Calculated properties

## C7H7Cl2CuN7 in P-1
r2SCAN+rVV10 results
C–H nearest-neighbor distance: 1.08 Å
distance between nearest nitrogen atoms: 1.13 Å
C–N nearest-neighbor distance: 1.34 Å
Cu–N nearest-neighbor distance: 1.95 Å
Cu–Cl nearest-neighbor distance: 2.20 Å

## FrMoCl6 in C2/c
r2SCAN+U+rVV10 results
Mo–Cl nearest-neighbor distance: 2.34 Å
Fr–Cl nearest-neighbor distance: 3.57 Å

## GeSb2Te4 in R3m
r2SCAN+rVV10 results
Ge–Te nearest-neighbor distance: 2.82 Å
Sb–Te nearest-neighbor distance: 2.98 Å

## PrSi2P6 in Cmc2_1
DFT-r2SCAN results
Si–P nearest-neighbor distance: 2.18 Å
distance between nearest phosphorus atoms: 2.19 Å
Pr–P nearest-neighbor distance: 2.92 Å

## CaVO3 in P-1
r2SCAN+U results
V–O nearest-neighbor distance: 1.85 Å
Ca–O nearest-neighbor distance: 2.35 Å

## RbPN2 in C2/c
DFT-r2SCAN results
P–N nearest-neighbor distance: 1.66 Å
Rb–N nearest-neighbor distance: 3.14 Å

## Rh3SbTe in Pmc2_1
DFT-r2SCAN results
Rh–Sb nearest-neighbor distance: 2.52 Å
Rh–Te nearest-neighbor distance: 2.53 Å

## AgCmS2 in P2_1/c
DFT-r2SCAN results
Ag–S nearest-neighbor distance: 2.43 Å
nearest-neighbour distance d(Cm–S): 2.83 Å

## MgNiIr2 in Cm
DFT-r2SCAN results
Mg–Ni nearest-neighbor distance: 2.57 Å
Ni–Ir nearest-neighbor distance: 2.57 Å
distance between nearest iridium atoms: 2.60 Å

## ScMn6AlGe5 in P-6m2
DFT-r2SCAN results
Mn–Ge nearest-neighbor distance: 2.52 Å
Mn–Al nearest-neighbor distance: 2.57 Å
distance between nearest germanium atoms: 2.62 Å
Sc–Ge nearest-neighbor distance: 2.81 Å

## SrCd3Br8 in R-3m
r2SCAN+rVV10 results
Cd–Br nearest-neighbor distance: 2.79 Å
Sr–Br nearest-neighbor distance: 2.99 Å

## Zr5ZnSi3 in P6_3/mcm
DFT-r2SCAN results
Zr–Zn nearest-neighbor distance: 2.70 Å
Zr–Si nearest-neighbor distance: 2.79 Å
distance between nearest zirconium atoms: 2.83 Å